At the r2SCAN+rVV10 level, CeSe₂S (P2₁/m) (at 600 K) shows a phonon frequency below which 50% of the heat is carried for a grain size of 100 nm of 42 1/cm and a phonon frequency below which 90% of the heat is carried for a grain size of 100 nm of 137 1/cm.

According to PBEsol+D3, Ga₃NAs₂ (I4̄m2) (remark: without LO-TO splitting) has a highest phonon wavenumber at q = 0 (without LO–TO splitting) of 442 1/cm.

At the r2SCAN + SOC level, Mg₄GeSi (R3̄m) shows a spin-orbit split-off energy of 0.12 eV, a valence-band spin-splitting energy of 0.00 meV, a spin-splitting coefficient α_VB of 0.00 eV Å, a spin-orbit-induced spin splitting in the conduction band of 0.00 meV and a conduction-band spin-splitting coefficient α of 0.00 eV Å.

According to r2SCAN+rVV10, AuIn₁₇Se₂₇ (P1) has a calculated band-gap energy of 0.8 eV.

According to vdW-DF2, PN2F5 (P1) (at 1.5 GPa) has a frequency of the lowest Γ-point optical mode (negative values denote imaginary frequencies) of 43.12 1/cm.

At the r²SCAN level, YCu₄Ga₈ (I4/mmm) shows a per-atom electron population of the occupied Y(4d) states of 2.4, an occupied Y 4d band center relative to the Fermi level of -2.99 eV, a per-atom electron population of the occupied Cu(3d) states of 9.7, an occupied Cu 3d band center relative to the Fermi level of -4.00 eV, a per-atom electron population of the occupied Ga(4s) states of 1.1 and an occupied Ga 4s band center relative to the Fermi level of -6.87 eV.

According to r2SCAN+rVV10, Ba₂NiBi₅ (I4mm) has a ρλ along the worst axis of 35.5 ×10⁻¹⁶ Ω m².

At the PET-OMat-S (machine-learned potential) level, Ga₃Al₂N₃P₂ (Cm) (remark: without LO-TO splitting) shows a highest phonon wavenumber at q = 0 (without LO–TO splitting) of 655 1/cm.

According to MACE-MPA-0 (machine-learned potential), RhNiAgIn₃ (Amm2) (remark: without LO-TO splitting) has a highest phonon wavenumber at q = 0 (without LO–TO splitting) of 177 1/cm.

According to r2SCAN+U, Mn2TiO6 (P42/mnm) (remark: not an altermagnet) has a current spin polarization along the optimal direction of 0.00 %, a max. AM spin splitting of 0.00 eV and an average altermagnetic spin splitting of 0.000 eV.

At the r²SCAN level, Ru_{Ir} in Mg₂IrInO₆ (R3) (1 in 4) (remark: not the ground state; doubtful: the cells may differ in a second way, such as a distortion that only some of them made, so their differences needn't come from the stated change) shows a substitutional energy of -1.4 eV.

According to r2SCAN+rVV10 with HSE06 band edges, orthorhombic InI(010) covered by tetragonal HgI₂(001) has a ΔE_v (film relative to the substrate) of -1.54 eV and a ΔE_c (film relative to the substrate) of -1.18 eV.

According to r²SCAN, ScPdSn (P-62c) has a per-atom electron population of the occupied Sc(3d) states of 1.8, an occupied Sc 3d band center relative to the Fermi level of -2.16 eV, a per-atom electron population of the occupied Pd(4d) states of 9.3, an occupied Pd 4d band center relative to the Fermi level of -3.76 eV, a per-atom electron population of the occupied Sn(5s) states of 1.4 and an occupied Sn 5s band center relative to the Fermi level of -8.01 eV.

At the r2SCAN+rVV10 level, NpBr₂Cl₂ (Cmmm) shows an electron effective mass m_n* (density of states) of 11 m_e, an effective density of states in the conduction band at room temperature of 9.7e+20 per cm³, an energy offset of the next same-spin conduction band of 0.09 eV, an effective mass of holes of 4.4 m_e, a hole DOS mass m_dh of 5.4 m_e and a valence-band effective DOS at room temperature of 3.1e+20 per cm³.

At the r²SCAN level, Pb₂MgUO₆ (P2₁/c) shows a per-atom electron population of the occupied Pb(6s) states of 1.8, a centroid of the occupied Pb 6s PDOS (E_VBM = 0) of -5.89 eV, a per-atom electron population of the occupied Pb(6p) states of 0.9, a centroid of the occupied Pb 6p PDOS (E_VBM = 0) of -3.42 eV, a per-atom electron population of the occupied U(6d) states of 1.8 and a centroid of the occupied U 6d PDOS (E_VBM = 0) of -4.29 eV.

At the r2SCAN + SOC level, Sr₆Bi₂Al₁₂O₂₇ (R3) shows a r2SCAN-calculated gap including spin-orbit effects of 3.47 eV.